First-principles data

CuAuSn (F-43m) was studied in r²SCAN, where its lowest optical phonon frequency at Γ (imaginary shown as negative) equals 100.0 1/cm, its linear CTE α_avg (300 K) equals 17.87 10⁻⁶/K, its Gruneisen gamma at 300 K equals 2.508, its C_p at 300 K equals 76.32 J/(mol K) and its entropy at 298.15 K equals 136.29 J/(mol K).
Within PET-OMAD-S (machine-learned potential), CdMg3O4 (Cmmm) is found to have a lowest optical phonon frequency at Γ (imaginary shown as negative) of 146.7 1/cm, a linear CTE α_avg (300 K) of 11.64 10⁻⁶/K, a Gruneisen gamma at 300 K of 1.650, a C_p at 300 K of 163.84 J/(mol K) and an entropy at 298.15 K of 147.44 J/(mol K).
the Mg-Ni-Ir compound Mg2NiIr (#225) was studied in r²SCAN, where its lowest optical phonon frequency at Γ (imaginary shown as negative) equals 152.1 1/cm, its linear CTE α_avg (300 K) equals 11.70 10⁻⁶/K, its Gruneisen gamma at 300 K equals 1.704, its C_p at 300 K equals 92.64 J/(mol K) and its entropy at 298.15 K equals 116.88 J/(mol K).
IrPTe (#198) was studied in PBEsol, where its lowest optical phonon frequency at Γ (imaginary shown as negative) equals 107.3 1/cm, its average high-frequency dielectric constant equals 18.12, its linear CTE α_avg (300 K) equals 5.542 10⁻⁶/K, its Gruneisen gamma at 300 K equals 1.436, its C_p at 300 K equals 67.41 J/(mol K) and its entropy at 298.15 K equals 81.60 J/(mol K).
GaAlN2 (gallium aluminum nitride) (#156) was studied in PBEsol, where its lowest optical phonon frequency at Γ (imaginary shown as negative) equals 181.0 1/cm, its linear CTE α_avg (300 K) equals 3.331 10⁻⁶/K, its α_⊥c(300 K) equals 3.440 10⁻⁶/K, its CTE ∥ c at 300 K equals 3.113 10⁻⁶/K, its Gruneisen gamma at 300 K equals 0.780 and its C_p at 300 K equals 66.36 J/(mol K).
Within PET-OMAD-S (machine-learned potential), low quartz (SiO2) (pressurized to 3 GPa) is found to have a lowest optical phonon frequency at Γ (imaginary shown as negative) of 134.6 1/cm, a linear CTE α_avg (300 K) of 9.623 10⁻⁶/K, an α_⊥c(300 K) of 11.75 10⁻⁶/K, a CTE ∥ c at 300 K of 5.375 10⁻⁶/K, a Gruneisen gamma at 300 K of 0.644 and a C_p at 300 K of 45.18 J/(mol K). As measured, SiO2 (low quartz, P3121) at ambient pressure has a linear thermal expansion coefficient of 14 10⁻⁶/K (in the basal plane) and a linear thermal expansion coefficient of 14 10⁻⁶/K (along c, 273 to 833 K). As measured, SiO2 (quartz, P3121) at ambient pressure has a linear thermal expansion coefficient of 13.2 10⁻⁶/K (293 to 573 K, mean linear). As measured, SiO2 (α-quartz, P3121) at ambient pressure has a Grüneisen parameter of 0.69 (single crystal, 298 K) and a heat capacity of 43.8 J/(mol K) (single crystal, 298 K).
Within PBEsol, ScNiAl2 (Cmcm) is found to have a lowest optical phonon frequency at Γ (imaginary shown as negative) of 162.0 1/cm, a linear CTE α_avg (300 K) of 10.28 10⁻⁶/K, a Gruneisen gamma at 300 K of 1.444, a C_p at 300 K of 91.60 J/(mol K) and an entropy at 298.15 K of 100.64 J/(mol K).
Within PBEsol, HfSnGe2O8 (#65) is found to have a lowest optical phonon frequency at Γ (imaginary shown as negative) of 87.85 1/cm, an average high-frequency dielectric constant of 4.614, a linear CTE α_avg (300 K) of 4.266 10⁻⁶/K, a Gruneisen gamma at 300 K of 0.985, a C_p at 300 K of 223.0 J/(mol K) and an entropy at 298.15 K of 206.3 J/(mol K).
Within PET-OMAD-S (machine-learned potential), the Nb-V-W compound NbVW2 (#225) is found to have a lowest optical phonon frequency at Γ (imaginary shown as negative) of 138.9 1/cm, a linear CTE α_avg (300 K) of 5.917 10⁻⁶/K, a Gruneisen gamma at 300 K of 1.589, a C_p at 300 K of 94.08 J/(mol K) and an entropy at 298.15 K of 126.24 J/(mol K).
CrB-type CaSi was studied in PET-OMAD-S (machine-learned potential), where its lowest optical phonon frequency at Γ (imaginary shown as negative) equals 162.9 1/cm, its linear CTE α_avg (300 K) equals 13.47 10⁻⁶/K, its Gruneisen gamma at 300 K equals 1.317, its C_p at 300 K equals 46.36 J/(mol K) and its entropy at 298.15 K equals 55.76 J/(mol K). Experimentally, it has a heat capacity of 46.42 J/(mol K) (orthorhombic, 298.15 K) and a standard entropy of 45.2 J/(mol K) (orthorhombic, 298 K).
MgZrPtAg (F-43m) was studied in PBEsol, where its lowest optical phonon frequency at Γ (imaginary shown as negative) equals 74.38 1/cm, its linear CTE α_avg (300 K) equals 11.43 10⁻⁶/K, its Gruneisen gamma at 300 K equals 2.016, its C_p at 300 K equals 98.84 J/(mol K) and its entropy at 298.15 K equals 159.84 J/(mol K).
Within r²SCAN, TiPtSi (titanium platinum silicide) (#62) is found to have a lowest optical phonon frequency at Γ (imaginary shown as negative) of 76.13 1/cm, a linear CTE α_avg (300 K) of 7.823 10⁻⁶/K, a Gruneisen gamma at 300 K of 1.925, a C_p at 300 K of 67.23 J/(mol K) and an entropy at 298.15 K of 80.64 J/(mol K).